Simulation summary

Calculations on Y₂PtAl₃ (P6₃/mmc) with r2SCAN yield a resistivity times mean free path along worst axis of 21.6 ×10⁻¹⁶ Ω m². With r2SCAN, we obtain for YZrSi2 (Pmc21) a resistivity times mean free path along worst axis of 42.1 ×10⁻¹⁶ Ω m². Calculations on LaRhPdSn (P6̄m2) with r2SCAN yield a resistivity times mean free path along worst axis of 29.4 ×10⁻¹⁶ Ω m². Calculations on Sc₆Ni₅Ir (Cmmm) with r2SCAN yield a resistivity times mean free path along worst axis of 9.69 ×10⁻¹⁶ Ω m². Calculations on SrPdAl₉ (P6₃/mmc) with r2SCAN yield a resistivity times mean free path along worst axis of 23.9 ×10⁻¹⁶ Ω m². With r2SCAN, we obtain for Sc2ZrP (Cmcm) a resistivity times mean free path along worst axis of 105 ×10⁻¹⁶ Ω m². Calculations on BaCuAs2 (Cmcm) with r2SCAN yield a resistivity times mean free path along worst axis of 260 ×10⁻¹⁶ Ω m². With r2SCAN, we obtain for Mn₃Ir (Cmcm) a resistivity times mean free path along worst axis of 29.5 ×10⁻¹⁶ Ω m² and a spin polarisation of current of -45 %. Calculations on VNi₂Pt₂ (C2/c) with r2SCAN yield a resistivity times mean free path along worst axis of 16.7 ×10⁻¹⁶ Ω m² and a spin polarisation of current of 9 %. Calculations on YCo5Ga7 (Imm2) with r2SCAN yield a resistivity times mean free path along worst axis of 29.1 ×10⁻¹⁶ Ω m² and a spin polarisation of current of 49 %. Calculations on RuRh₂Al₈ (Immm) with r2SCAN yield a resistivity times mean free path along worst axis of 29.0 ×10⁻¹⁶ Ω m². Calculations on HfPd₆Sn (P4/mmm) with r2SCAN yield a resistivity times mean free path along worst axis of 32.8 ×10⁻¹⁶ Ω m². With r2SCAN, we obtain for Zr₃Ir₂Au₃ (P6̄2m) a resistivity times mean free path along worst axis of 18.2 ×10⁻¹⁶ Ω m². Calculations on Sr₂Zn₃Ga₄Ge (P4̄m2) with r2SCAN yield a resistivity times mean free path along worst axis of 37.1 ×10⁻¹⁶ Ω m². Calculations on YAu₂Zn₉ (I4₁/amd) with r2SCAN yield a resistivity times mean free path along worst axis of 25.7 ×10⁻¹⁶ Ω m². With r2SCAN, we obtain for Hf4Zr2In3C3 (C2/c) a resistivity times mean free path along worst axis of 72.5 ×10⁻¹⁶ Ω m². Calculations on YZr₂NiCu₂Al₃ (Amm2) with r2SCAN yield a resistivity times mean free path along worst axis of 21.7 ×10⁻¹⁶ Ω m². With r2SCAN, we obtain for Ti₂Si₂AsSe (P4mm) a resistivity times mean free path along worst axis of 54.6 ×10⁻¹⁶ Ω m². Calculations on Ba₄SnP (P4/mmm) with r2SCAN yield a resistivity times mean free path along worst axis of 96.2 ×10⁻¹⁶ Ω m² and a spin polarisation of current of 84 %. Calculations on Co₆Ga₅ (C2/m) with r2SCAN yield a resistivity times mean free path along worst axis of 28.2 ×10⁻¹⁶ Ω m² and a spin polarisation of current of 89 %. Calculations on BaCm(PO₄)₂ (C2/c) with r2SCAN yield a resistivity times mean free path along worst axis of 181 ×10⁻¹⁶ Ω m² and a spin polarisation of current of 100 %. With r2SCAN, we obtain for W₂FeB₂ (P4/mbm) a resistivity times mean free path along worst axis of 14.2 ×10⁻¹⁶ Ω m². With r2SCAN, we obtain for LaY₄Rh₅ (P4/mmm) a resistivity times mean free path along worst axis of 18.7 ×10⁻¹⁶ Ω m². Calculations on Ca₃ZrZn₄ (P4/mmm) with r2SCAN yield a resistivity times mean free path along worst axis of 35.0 ×10⁻¹⁶ Ω m².